DFT results

compound  symmetry  system  lab value  theory  remark  result
cubic Mn2CoAl  #216  -  -  TASK  -  largest spin moment on one atom 3.774 μB
tetragonal TaRhIr2  #123  -  -  r²SCAN  -  elastic constant (C11) 542 GPa; elastic constant (C12) 210 GPa; elastic constant (C13) 234 GPa; elastic constant (C33) 529 GPa; elastic constant (C44) 252 GPa; elastic constant (C66) 246 GPa
TiZn2Sb  P4/mmm  -  -  HSE  -  lowest optical phonon at the zone centre (negative if imaginary) 98.56 cm⁻¹
Ba12Sr6Ca  R-3  -  -  r²SCAN  -  net magnetic moment 0.0 μB per atom
MnF3·3H2O  P21/c  -  -  r2SCAN+U+rVV10  -  effective density of valence states at 300 K 1.1e+21 per cm³; distance to the next valence band of its spin 0.00 eV; distance to the valence top of the other spin 1.71 eV
orthorhombic HfCoAs  #62  hole carriers  -  HSE06 with spin–orbit coupling  -  highest power factor over relaxation time (300 K) 8.8 ×10¹⁰ W/(m K² s); highest power factor over relaxation time (600 K) 12 ×10¹⁰ W/(m K² s); highest power factor over relaxation time (900 K) 6.4 ×10¹⁰ W/(m K² s)
tetragonal V5CuSi2  #115  -  -  PET-OMat-S (machine-learned potential)  -  formation energy -0.3 eV per atom
rhombohedral MgSb2Te4  #166  temperature: 300  -  r2SCAN+rVV10  -  lattice thermal conductivity in its best direction at 300 K by the Boltzmann equation in r2SCAN 2.02 W/(m K); share of the heat-carrying phonons' scattering that is by four-phonon collisions at 300 K by the Boltzmann equation in r2SCAN 9.3 %; free path beyond which half of the heat is carried at 300 K by the Boltzmann equation in r2SCAN 14.0 nm; lattice thermal conductivity along a at 300 K by the Boltzmann equation in r2SCAN 2.02 W/(m K); lattice thermal conductivity along b at 300 K by the Boltzmann equation in r2SCAN 2.02 W/(m K); lattice thermal conductivity along c at 300 K by the Boltzmann equation in r2SCAN 0.69 W/(m K)
Fe4Rh2Ir3  C2/m  193Ir Mössbauer spectrum  -  r²SCAN  -  mean isomer shift against Ir metal 0.70 mm/s
ZnWO4  P2/c  +2% uniaxial strain along [010], other dimensions held  unstrained ZnWO4 (wolframite, P2/c): highest zone-centre phonon 906.9 cm⁻¹ (highest Raman-active mode (Ag); infrared modes not listed, Raman spectroscopy)  GGA-PBEsol  without LO-TO splitting  highest zone-center phonon frequency 869 cm⁻¹
1T-niobium disulfide  -  neutral Nb-site vacancy, Nb-rich chemical potentials  -  r2SCAN+rVV10  -  unrelaxed formation energy 5.02 eV; change of net moment 0.0 μB
ZnIn2Se2S2  P1  holes  -  r2SCAN with spin–orbit coupling  -  Seebeck coefficient at 600 K (doping 1e+18 per cm³) 618 μV/K; Seebeck coefficient at 600 K (doping 1e+19 per cm³) 422 μV/K; Seebeck coefficient at 600 K (doping 1e+20 per cm³) 241 μV/K; Seebeck coefficient at 600 K (doping 1e+21 per cm³) 112 μV/K